DFT results

r2SCAN+rVV10 gives PtCs$_2$Te$_2$ [Immm, orthorhombic] a total spin moment per formula unit of 0.00 μB. PBE+U predicts that ZrEuF$_6$ [Cmme, orthorhombic] (remark: another spin order may be lower) has a total spin moment per formula unit of 7.00 μB. r2SCAN+rVV10 predicts that In$_8$ZnMg$_3$S$_{16}$ [P$\bar{4}$m2, tetragonal] has a total spin moment per formula unit of 0.00 μB. r2SCAN gives ScVGe [I4/mmm] a total spin moment per formula unit of 0.00 μB. HSE06 gives Sr2NiWO6 [I4/m] (remark: not the ground state) a total spin moment per formula unit of 2.0 μB. r2SCAN+rVV10 predicts that gallium antimonide [P4/nmm, tetragonal] has a total spin moment per formula unit of 0.00 μB. r2SCAN predicts that MgCaLi [Cmcm, orthorhombic] has a total spin moment per formula unit of 0.00 μB. HSE06 predicts that CuAgPtCo [Pmm2, orthorhombic] (remark: another spin order may be lower) has a total spin moment per formula unit of 2.47 μB. r2SCAN gives AgCu$_4$Gd [F$\bar{4}$3m, cubic] a total spin moment per formula unit of 0.00 μB. HSE06+D3 predicts that Sn$_2$Cs$_2$Te$_5$ [I$\bar{4}$2m, tetragonal] has a total spin moment per formula unit of 0.00 μB. HSE06 gives AlCo$_2$La [R$\bar{3}$m, rhombohedral] (remark: other calculations of this phase find no net moment) a total spin moment per formula unit of 3.65 μB. r2SCAN+rVV10 gives indium monoselenide [I4$_1$/a, tetragonal] a total spin moment per formula unit of 0.00 μB. r2SCAN+rVV10 gives Ca3Sn2Se2S3 [I4/mmm] a total spin moment per formula unit of 0.00 μB. PBE predicts that Ti$_2$Ni$_2$N$_3$F$_3$ [R3, rhombohedral] (remark: another spin order may be lower) has a total spin moment per formula unit of 4.00 μB. r2SCAN gives Sc2Ni2Sn [P4/mbm] a total spin moment per formula unit of 0.00 μB. r2SCAN predicts that Pt$_7$Mn$_8$Si [I4/mmm, tetragonal] has a total spin moment per formula unit of 0.00 μB. PBE gives NaZnBi [P4/nmm] a total spin moment per formula unit of 0.00 μB. r2SCAN predicts that Cu$_3$Mg$_5$Sb$_5$ [Imm2, orthorhombic] has a total spin moment per formula unit of 0.00 μB. r2SCAN predicts that PbHgCs [I$\bar{4}$, tetragonal] has a total spin moment per formula unit of 0.00 μB. PBEsol predicts that beryllium chromate [I$\bar{4}$, tetragonal] has a total spin moment per formula unit of 0.00 μB. HSE06 gives FePdCo$_3$ [Cmcm, orthorhombic] (remark: another spin order may be lower) a total spin moment per formula unit of 9.22 μB. r2SCAN predicts that Nb$_2$Zr$_3$Ge$_3$ [P6$_3$/mcm, hexagonal] has a total spin moment per formula unit of 0.00 μB. PBEsol+SOC gives MoZrO$_4$ [I4$_1$/amd, tetragonal] a total spin moment per formula unit of 2.00 μB. r2SCAN gives V$_4$CeO$_{12}$ [P4/nbm, tetragonal] a total spin moment per formula unit of 0.00 μB.